First-principles data

According to r²SCAN, SrTiNiAs2 (I-4m2) has a cell volume of 203.4 Å³ and a number of atoms in the cell of 10.
According to GGA-PBEsol, Mn5Co (Pmmm) has a cell volume of 61.78 Å³ and a number of atoms in the cell of 6.
At the GGA-PBEsol level, cubic TiBr4 shows a cell volume of 1482 Å³ and a number of atoms in the cell of 40.
According to r²SCAN, MnAlB (Cmcm) has a cell volume of 126.0 Å³ and a number of atoms in the cell of 12.
According to PET-OMat-S (machine-learned potential), Ta3Al5 (Pmmm) has a cell volume of 131.1 Å³, a number of atoms in the cell of 8 and a volume per atom of 16.39 Å³.
According to optB88-vdW, Ga2SeS (P-6m2) has a cell volume of 189.2 Å³, a number of atoms in the cell of 8 and a volume per atom of 23.65 Å³.
According to GGA-PBE, CaF2 (P42/mnm) has a cell volume (Z = 2) of 98.53 Å³ and a volume per atom of 16.42 Å³.
At the MACE-MPA-0 (machine-learned potential) level, L12 Ni3Si shows a cell volume (Z = 1) of 43.08 Å³ and a volume per atom of 10.77 Å³.
At the N12 level, Zr3AgAu5Al3 (Imm2) shows a cell volume (Z = 2) of 429.6 Å³.
At the r²SCAN level, Ni8Cu3ZnGa2Ge5 (P1) shows a cell volume (19 atoms) of 248.5 Å³ and a volume per atom of 13.08 Å³.
According to PET-OMat-S (machine-learned potential), Cd2STe (C2/m) has a cell volume of 602.5 Å³ and a number of formula units Z of 6.
According to SevenNet-l3i5 (machine-learned potential), W2Mo8AlNi (P-1) has a cell volume of 186.8 Å³ and a number of formula units Z of 1.
At the r²SCAN level, ZrNbCu (P4/nmm) shows a cell volume of 105.0 Å³ and a number of formula units Z of 2.
According to GGA-PBEsol, Ga2NAs (P3m1) has a cell volume of 66.54 Å³, a number of atoms in the cell of 4 and a volume per atom of 16.63 Å³.
At the GGA-PBEsol level, Li2PtCl6 (Fm-3m) shows a cell volume of 826.3 Å³ and a number of formula units Z of 4.
At the SevenNet-l3i5 (machine-learned potential) level, scheelite-type LuVO4 (I4_1/a) shows a cell volume (24 atoms) of 277.9 Å³ and a volume per atom of 11.58 Å³.